Calculated properties

formula  space group  method  result
CTe2  Pnma  HSE06+D3  unit cell volume (Z = 4) 458.6 Å³; volume per atom 38.22 Å³
manganese ruthenium arsenide MnRuAs  P6̄2m  MACE-MPA-0 (machine-learned potential)  unit cell volume (9 atoms) 134.6 Å³; volume per atom 14.96 Å³
Y₉Mg₅Pt₄ intermetallic  P4/mmm  r²SCAN  unit cell volume 456.8 Å³; number of formula units Z 1
vanadium tungsten selenide VWSe₄  P6̄m2  PBE+D3(BJ)  unit cell volume (Z = 1) 117.6 Å³; volume per atom 19.60 Å³
NiZnP₂S₆  P2/m  r2SCAN+rVV10  unit cell volume 383.0 Å³; number of formula units Z 2
CaHfTiPt₂ intermetallic  I4̄m2  r²SCAN  unit cell volume 214.2 Å³; number of formula units Z 2
FeLuO₃ orthoferrite  -  r²SCAN  unit cell volume (Z = 4) 217.6 Å³
Fe₅Hg intermetallic  Cmmm  GGA-PBEsol  unit cell volume (Z = 2) 151.4 Å³
PtAu₃Ag intermetallic  P1  PET-OMat-S (machine-learned potential)  unit cell volume (Z = 2) 173.4 Å³
SnTl₂F₂Cl₄  C2/m  r2SCAN+rVV10  unit cell volume 434.8 Å³; number of formula units Z 2; volume per atom 24.15 Å³
FeGa  P4/mmm  r²SCAN  unit cell volume 25.76 Å³; number of formula units Z 1
barium magnesium oxide BaMg₃O₄  Pm3̄m  vdW-DF2  unit cell volume 118.0 Å³; number of formula units Z 1
TiNbCN  P2/m  GGA-PBEsol  unit cell volume (8 atoms) 81.41 Å³; volume per atom 10.18 Å³
In₃P₂As  P3m1  SevenNet-l3i5 (machine-learned potential)  unit cell volume (Z = 1) 164.7 Å³
AlGa₂P₂Sb  I4̄m2  PET-MAD-S 1.6 (machine-learned potential)  unit cell volume (Z = 2) 275.9 Å³
PdS₂Br₆  P1̄  r2SCAN+D3(BJ)  unit cell volume 258.2 Å³; number of formula units Z 1; volume per atom 28.68 Å³
K₃AsS₄  I4̄2m  PET-OMAD-S (machine-learned potential)  unit cell volume (16 atoms) 553.0 Å³; volume per atom 34.56 Å³
GaIn₃S₄Te₂  Cm  HSE  unit cell volume 600.2 Å³; number of formula units Z 2; volume per atom 30.01 Å³
LaPd2Si  Pnma  r²SCAN  unit cell volume 307.2 Å³; number of atoms in the cell 16
β-Co  -  SevenNet-0 (machine-learned potential)  unit cell volume 43.70 Å³; number of atoms in the cell 4
Ga₂In₂GeSiAs₄  Imm2  r2SCAN+rVV10  unit cell volume 485.2 Å³; number of formula units Z 2
Se  R3̄m  LDA  unit cell volume (hexagonal axes) 141.0 Å³; number of atoms in the cell 6; volume per atom 23.50 Å³
Mn3O4  I41/amd  r2SCAN+U  unit cell volume 316.7 Å³; number of atoms in the cell 28
Ni3TeP3Cl3  R3  PBE+D3(BJ)  unit cell volume (hexagonal axes) 589.0 Å³; number of formula units Z 3
La₂IrAg intermetallic  P4/mmm  r²SCAN  unit cell volume 99.50 Å³; number of atoms in the cell 4
ScTiPt intermetallic  P6̄2m  r²SCAN  unit cell volume 166.8 Å³; number of atoms in the cell 9; volume per atom 18.54 Å³
Bi2S3  Pnma  r2SCAN+rVV10  unit cell volume (40 atoms) 1017 Å³
EuScCu12As7  P-6  PBE+U  unit cell volume (21 atoms) 334.1 Å³
lead niobium tin oxide Pb₂NbSnO₆  P4/mmm  AM05  unit cell volume (Z = 1) 136.6 Å³
AgGaO2  P3m1  MACE-MPA-0 (machine-learned potential)  unit cell volume 55.41 Å³; number of atoms in the cell 4
C₁₈H₁₂Br₂MnN₆  P1̄  r2SCAN+rVV10  unit cell volume 894.7 Å³; number of atoms in the cell 78
hafnium cobalt germanide Hf₄Co₇Ge₆  Im3̄m  GGA-PBEsol  unit cell volume (Z = 2) 464.9 Å³